Al₃Ru₂ in I4/mmm, tetragonal, -4.5% (110) biaxial strain
functional: PBEsol
atomic volume: 12.6 Å^3/atom